Computed values

trigonal SrBi₂O₆ (P3̄1m, trigonal), temperature: 300
functional: Boltzmann equation in PET-MAD, on a structure that the potential relaxed and DFT didn't
mean lattice thermal conductivity at 300 K by the Boltzmann equation in a learned potential: 6.00 W/(m K)
lattice thermal conductivity in its best direction at 300 K by the Boltzmann equation in a learned potential: 7.16 W/(m K)
lattice thermal conductivity in its worst direction at 300 K by the Boltzmann equation in a learned potential: 3.68 W/(m K)
ratio of the best direction's lattice thermal conductivity to the worst's at 300 K by the Boltzmann equation in a learned potential: 1.95
mean lattice thermal conductivity with one isotope of each element at 300 K by the Boltzmann equation in a learned potential: 6.01 W/(m K)
mean width of the phonons, as a share of their frequency, at 300 K by the Boltzmann equation in a learned potential: 1.2 %

SrZn2As2 (P-3m1), temperature: 300, grain: 50
functional: Boltzmann equation in PET-MAD (on a structure that the potential relaxed and DFT didn't)
mean lattice thermal conductivity at 300 K by the Boltzmann equation in a learned potential: 4.70 W/(m K)
lattice thermal conductivity in its best direction at 300 K by the Boltzmann equation in a learned potential: 5.20 W/(m K)
lattice thermal conductivity in its worst direction at 300 K by the Boltzmann equation in a learned potential: 3.70 W/(m K)
ratio of the best direction's lattice thermal conductivity to the worst's at 300 K by the Boltzmann equation in a learned potential: 1.43
mean lattice thermal conductivity with one isotope of each element at 300 K by the Boltzmann equation in a learned potential: 4.80 W/(m K)
mean width of the phonons, as a share of their frequency, at 300 K by the Boltzmann equation in a learned potential: 2.4 %

trigonal ZnHfN₂ (P3m1, trigonal), temperature: 300
functional: Boltzmann equation in PET-MAD, on a structure that the potential relaxed and DFT didn't
mean lattice thermal conductivity at 300 K by the Boltzmann equation in a learned potential: 10.73 W/(m K)
lattice thermal conductivity in its best direction at 300 K by the Boltzmann equation in a learned potential: 11.43 W/(m K)
lattice thermal conductivity in its worst direction at 300 K by the Boltzmann equation in a learned potential: 9.33 W/(m K)
ratio of the best direction's lattice thermal conductivity to the worst's at 300 K by the Boltzmann equation in a learned potential: 1.23
mean lattice thermal conductivity with one isotope of each element at 300 K by the Boltzmann equation in a learned potential: 10.89 W/(m K)
mean width of the phonons, as a share of their frequency, at 300 K by the Boltzmann equation in a learned potential: 2.9 %

tetragonal RaSn₂P₂ (P4₂mc, tetragonal), temperature: 300
functional: Boltzmann equation in PET-MAD, on a structure that the potential relaxed and DFT didn't
mean lattice thermal conductivity at 300 K by the Boltzmann equation in a learned potential: 0.83 W/(m K)
lattice thermal conductivity in its best direction at 300 K by the Boltzmann equation in a learned potential: 0.91 W/(m K)
lattice thermal conductivity in its worst direction at 300 K by the Boltzmann equation in a learned potential: 0.79 W/(m K)
ratio of the best direction's lattice thermal conductivity to the worst's at 300 K by the Boltzmann equation in a learned potential: 1.15
mean lattice thermal conductivity with one isotope of each element at 300 K by the Boltzmann equation in a learned potential: 0.84 W/(m K)
mean width of the phonons, as a share of their frequency, at 300 K by the Boltzmann equation in a learned potential: 2.2 %

delafossite CuRhO₂, temperature: 300, grain: 20
functional: Boltzmann equation in PET-MAD, on a structure that the potential relaxed and DFT didn't
mean lattice thermal conductivity at 300 K by the Boltzmann equation in a learned potential: 50.77 W/(m K)
lattice thermal conductivity in its best direction at 300 K by the Boltzmann equation in a learned potential: 53.02 W/(m K)
lattice thermal conductivity in its worst direction at 300 K by the Boltzmann equation in a learned potential: 49.64 W/(m K)
ratio of the best direction's lattice thermal conductivity to the worst's at 300 K by the Boltzmann equation in a learned potential: 1.07
mean lattice thermal conductivity with one isotope of each element at 300 K by the Boltzmann equation in a learned potential: 52.02 W/(m K)
mean width of the phonons, as a share of their frequency, at 300 K by the Boltzmann equation in a learned potential: 2.8 %

orthorhombic TlLa₂CuSe₄ (Cmcm, orthorhombic), temperature: 300
functional: Boltzmann equation in PET-MAD, on a structure that the potential relaxed and DFT didn't
mean lattice thermal conductivity at 300 K by the Boltzmann equation in a learned potential: 0.62 W/(m K)
lattice thermal conductivity in its best direction at 300 K by the Boltzmann equation in a learned potential: 0.80 W/(m K)
lattice thermal conductivity in its worst direction at 300 K by the Boltzmann equation in a learned potential: 0.36 W/(m K)
ratio of the best direction's lattice thermal conductivity to the worst's at 300 K by the Boltzmann equation in a learned potential: 2.21
mean lattice thermal conductivity with one isotope of each element at 300 K by the Boltzmann equation in a learned potential: 0.63 W/(m K)